With r2SCAN+rVV10, we obtain for Pb (001) deposited on Zr-terminated ZrB2 (0001) (aluminium diboride type) a W_sep of 2.42 J m-2, a W_adh (upper limit 2 × metal surface energy) of 0.93 J m-2, a Young–Dupré contact angle of 0 degrees and an equilibrium interface separation d_eq of 2.53 Å.

Calculations on Sn2Cu2PtCoZr2 (space group P-4m2) with GGA-PBEsol yield an average DOS within approximately ±0.2 eV of the Fermi level of 0.292 states/eV per atom, a shear modulus (VRH average) of 39.32 GPa, an E_VRH of 109.0 GPa, an elastic stiffness constant C11 of 232.5 GPa, an elastic stiffness constant C12 of 97.75 GPa and an elastic stiffness constant C13 of 148.3 GPa.

Calculations on SnPd4Sc3 (space group P4/mmm) with r2SCAN meta-GGA yield a N(E_F) with SOC of 0.56 per eV per atom.

Calculations on an ultrathin sheet of indium triiodide with GW (G₀W₀@r2SCAN) yield a calculated direct band gap of 4.253 eV.

Calculations on ZnAu6 (space group R-3m) with r2SCAN meta-GGA yield a V_zz(Zn) of -0.46 ×10²¹ V/m², a quadrupole asymmetry parameter for zinc of 0.00, an absolute value of the nuclear quadrupole coupling constant of zinc of 1.35 MHz and a maximum zinc nuclear quadrupole resonance (NQR) frequency of 0.406 MHz.

Calculations on C6H8N10O10 (space group P-1) with r2SCAN+rVV10 yield a hole mass m_h at 7 degrees from [11−1] of 1.3 mₑ, a hole mass m_h at 17 degrees from [011] of 8.9 mₑ and a hole mass m_h at 5 degrees from [1−10] of 29 mₑ.

Calculations on Ga3Ti5Mg (space group P63/mcm) with PBEsol+DMFT at 600 K with a fixed double counting yield a smaller of the magnetic-ion shares of the valence and conduction band edge states in DMFT, taken as 0 when no gap exists or a wide band sets it of 0.00 %.

Calculations on SrCu4TiO17P4 (space group P4212) with r2SCAN+U yield an average spin moment per Cu atom including induced moments of 1 Bohr magnetons.

With r2SCAN+rVV10, we obtain for UHCl2 (space group P63/mmc) a monolayer EA of 3.12 eV, a monolayer thickness t (top to bottom atomic plane) of 3.58 Å, a layer strain upon isolation from the bulk of 0.0 %, a repeat distance per layer in the bulk of 6.45 Å and a closest atomic contact between neighboring layers of 3.65 Å.

Calculations on the (130) face of In8Ra8O19 (space group Cm) with r2SCAN meta-GGA (remark: may be polar) yield a specific surface energy of 0.9 J m-2.

Calculations on the point defect F_{Se} in BiAg2SbSe4 (space group Imma) (Wyckoff position 8i (0.24, 0.25, 0.0)) with HSE06 hybrid DFT yield a (+/0) thermodynamic transition level above the valence band edge of 0.66 eV and a (+/0) thermodynamic transition level below the conduction band edge of 0.00 eV.

Calculations on KCoPO4·H2O (space group Pc) with r2SCAN+U yield a root-mean-square displacement of K along one axis at 298 K of 0.130 Å, a root-mean-square displacement of Co along one axis at 298 K of 0.090 Å, a root-mean-square displacement of H along one axis at 298 K of 0.172 Å, a root-mean-square displacement of P along one axis at 298 K of 0.082 Å and a root-mean-square displacement of O along one axis at 298 K of 0.110 Å.

Calculations on strontianite (strontium carbonate) with r2SCAN meta-GGA yield a ΔH_f of -2.5 eV atom⁻¹. Experimentally, it has a formation enthalpy of -1218 kJ/mol, or -2.525 eV/atom (strontianite, 298 K).

With r2SCAN meta-GGA, we obtain for nickel cyanamide (space group P63/mmc) (at 600 kelvin) a lattice thermal conductivity along the a axis of 7.3 W/m·K, a lattice thermal conductivity along [010] of 7.3 W/m·K and a LTC along the c-axis of 8.7 W/m·K.

Calculations on Sn2MgCaP4O16 (space group C2/m) with r2SCAN+rVV10 yield an atomic volume of 12 Å^3/atom.

With r2SCAN with HSE06 band edges, we obtain for La on Ca's site in Ca2LaNbO6 (space group R3) (site 3a at 0 0 0) (remark: further charges may be stable) an unpaired electron count at charge +1 of 0.00 and an unpaired electron count at charge 0 of 1.

With r2SCAN+rVV10, we obtain for the point defect Zn_{Cu}^{0} in Zn2CuSr2Sb3 (space group P63/mmc) (48-atom cell, chemical potentials of the pure elements) an E_f of 0.4 eV.

With r2SCAN meta-GGA, we obtain for the (103) face of NiCoTi2 (space group P4/mmm) a specific surface energy of 2.2 J m-2.

With HSE06 hybrid DFT, we obtain for Mg3LiNaS4 (space group P3m1) a calculated E_g^dir of 3.94 eV.

With r2SCAN+U, we obtain for KNaV4O9·2H2O (space group C2/c) an electron effective mass at 6° from the normal to the bc plane of 9.5 mₑ.

Calculations on AuBi2O5 (space group P4/ncc) with r2SCAN meta-GGA yield a per-atom electron population of the occupied Bi(6s) states of 1.7, a mean energy of the filled bismuth 6s states measured from the Fermi level of -8.71 eV, a per-atom electron population of the occupied Bi(6p) states of 1.2, a mean energy of the filled bismuth 6p states measured from the Fermi level of -4.10 eV, a per-atom electron population of the occupied Au(5d) states of 8.7 and a mean energy of the filled gold 5d states measured from the Fermi level of -4.72 eV.

Calculations on the (100) face of CuPdHf4 (space group Cmmm) with r2SCAN meta-GGA yield a workfunction of 3.9 eV.

With r2SCAN+rVV10, we obtain for SiO2 (10-10) [P3221] on ZnSiN2 (010) [Pna21] a d_min (film–substrate) of 1.65 Å.

Calculations on ScCuSrS3 (space group Cmcm) with r2SCAN with spin–orbit coupling (remark: The undoped crystal's own electrons and holes change the coefficient by 10 μV/K or more up to 10¹⁸ per cm³ at 900 K, and the second set's often at heavier doping and lower temperature too. Those values hang on the gap, and on giving electrons and holes the same relaxation time. r2SCAN usually makes a gap too narrow) yield an intrinsic carrier concentration at 600 K of 1.1e+15 cm^-3 and an intrinsic carrier concentration at 900 K of 9.9e+16 cm^-3.